{"formula": "RbMn2CuAs2", "sg": "I4/mmm, no. 139", "xc": "r2SCAN", "net moment m per formula unit [μB]": 0.00}
{"formula": "Hf2VO6", "sg": "P-3m1, no. 164", "xc": "PBEsol", "remark": "another spin order may be lower", "total spin moment [μB/formula unit]": 1.00}
{"formula": "FeBi2F8", "sg": "C2/m, no. 12", "xc": "LDA", "remark": "other calculations of this phase find no net moment", "magnetic moment [μB per formula unit]": 4.00}
{"formula": "RaCrS2", "sg": "P4/nmm, no. 129", "xc": "TASK", "remark": "other calculations of this phase find no net moment", "total magnetic moment [μB per formula unit]": 4.0}
{"formula": "Mn3FeF10", "sg": "P-1", "xc": "PBE", "magnetic moment per formula unit [μB]": 9.00}
{"formula": "AcB2C2", "sg": "I4/mcm, no. 140", "xc": "r2SCAN", "magnetic moment [μB/formula unit]": 0.00}
{"formula": "Cs2GeXeF6", "sg": "I4/mmm, no. 139", "xc": "r2SCAN+rVV10", "net moment m per formula unit [μB]": 0.00}
{"formula": "rock-salt ZrS", "sg": "Fm-3m", "xc": "PBE", "magnetic moment [μB per formula unit]": 0.00}